a-Se0.35As0.33Ge0.32 was studied in r²SCAN+rVV10 (remark: a learned potential made the glass), where its vibrational entropy S_vib at room temperature equals 4.64 k_B per atom and its zero-point vibrational energy equals 28.1 meV/atom.
Within r²SCAN+rVV10, harmonic, at constant volume, Ag2BeSiS4 in I-4 is found to have a r²SCAN-calculated harmonic lattice heat capacity C_v at 298 K of 168.8 J/(mol K).
CrB3 in R-3m was studied in PET-OMAD-S (machine-learned potential), where its lowest optical-branch frequency at the BZ center (negative for an imaginary mode) equals 261.8 cm⁻¹, its orientation-averaged linear thermal expansion coefficient α_L(300 K) equals 2.451 10⁻⁶/K, its macroscopic Grüneisen parameter at room temperature equals 0.570, its C_P(T = 300 K) equals 58.96 J/(mol K) and its entropy S at T = 298.15 K equals 40.76 J/(mol K).
Within r²SCAN, Ca4Zn2N in I4_1/amd is found to have a distance to the convex hull of 43 meV/atom, an E_coh of 2.78 eV/atom, a density of states at the Fermi level of 0.46 per eV per atom, a bare Sommerfeld coefficient of 7.56 mJ/(mol K²) and a density of 3.07 g/cc.
MnAl5 in P6_322 was studied in r²SCAN, where its distance to the convex hull equals 43 meV/atom, its E_coh equals 3.64 eV/atom, its density of states at the Fermi level equals 0.39 per eV per atom, its bare Sommerfeld coefficient equals 5.46 mJ/(mol K²) and its density equals 3.52 g/cc.
zircon-type DyAsO4 was studied in r²SCAN, where its Cv (T = 50 K) equals 18.0 J/(mol K), its Cv (T = 100 K) equals 50.4 J/(mol K), its Cv (T = 200 K) equals 89.4 J/(mol K), its Cv (T = 298 K) equals 109.8 J/(mol K), its Cv (T = 600 K) equals 135.6 J/(mol K) and its Cv (T = 1000 K) equals 144.0 J/(mol K).
Ir9In5B4 in P-62m was studied in r²SCAN, where its distance to the convex hull equals 0.0 meV/atom, its E_coh equals 5.90 eV/atom, its density of states at the Fermi level equals 0.34 per eV per atom, its bare Sommerfeld coefficient equals 14.4 mJ/(mol K²), its density equals 13.92 g/cc and its spin-orbit-corrected formation energy per atom equals -0.273 eV/atom.
Within PBEsol+DMFT, CrMnAl2 in P4mm is found to have a linear specific heat coefficient γ of 4.132 mJ/(mol K²).
Mg4Pt7Ge6 in Im-3m was studied in r²SCAN, where its distance to the convex hull equals 0.0 meV/atom, its E_coh equals 4.78 eV/atom, its density of states at the Fermi level equals 0.24 per eV per atom, its bare Sommerfeld coefficient equals 9.7 mJ/(mol K²), its density equals 11.39 g/cc and its spin-orbit-corrected formation energy per atom equals -0.649 eV/atom.
Li2ScTiS4 in P2/m was studied in r²SCAN, where its distance to the convex hull equals 24 meV/atom, its E_coh equals 4.76 eV/atom, its density of states at the Fermi level equals 0.15 per eV per atom, its bare Sommerfeld coefficient equals 2.80 mJ/(mol K²) and its density equals 2.84 g/cc.
Within PBEsol+DMFT, ScNi4Ga in Cmmm is found to have a linear specific heat coefficient γ of 10.104 mJ/(mol K²).
Within PBEsol+DMFT, CoNiV2Sb4 in P-3m1 is found to have a linear specific heat coefficient γ of 24.536 mJ/(mol K²).
AuHf4N3 in P63/mmc was studied in r²SCAN, where its distance to the convex hull equals 67 meV/atom, its E_coh equals 6.93 eV/atom, its density of states at the Fermi level equals 0.29 per eV per atom, its bare Sommerfeld coefficient equals 5.52 mJ/(mol K²), its density equals 14.44 g/cc and its spin-orbit-corrected formation energy per atom equals -1.534 eV/atom.
Within r²SCAN, harmonic, at constant volume, MgZn3S4 in C2 is found to have a r²SCAN-calculated harmonic lattice heat capacity C_v at 298 K of 181.6 J/(mol K).
Within r²SCAN+U, Sr4MoO6 in C2/c is found to have a Cv (T = 50 K) of 46 J/(mol K), a Cv (T = 100 K) of 117 J/(mol K), a Cv (T = 200 K) of 199 J/(mol K), a Cv (T = 298 K) of 233 J/(mol K), a Cv (T = 600 K) of 263 J/(mol K) and a Cv (T = 1000 K) of 270 J/(mol K).
Mg4Pt2InSi in P-6m2 was studied in r²SCAN, where its distance to the convex hull equals 49 meV/atom, its E_coh equals 3.76 eV/atom, its density of states at the Fermi level equals 0.16 per eV per atom, its bare Sommerfeld coefficient equals 2.96 mJ/(mol K²), its density equals 7.15 g/cc and its spin-orbit-corrected formation energy per atom equals -0.588 eV/atom.